Simulation summary

Q: What does DFT (LDA) give for CdTe (I4/mmm)?
A: The volume of the conventional unit cell (4 atoms) is 103.5 Å³.

Q: What does SevenNet-0 (machine-learned potential) give for Mg2La3B (P2/m)?
A: The unit cell volume is 175.6 Å³, the number of atoms in the cell is 6 and the volume per atom is 29.26 Å³.

Task: estimate the r2SCAN+rVV10 result for Li5Tl3Br12 (P1).
Answer: cell volume V 535.6 Å³ and number of formula units Z 1

Task: estimate the r2SCAN+rVV10 result for BaHfAlP3 (Cmcm).
Answer: cell volume V 549.8 Å³ and number of atoms in the cell 24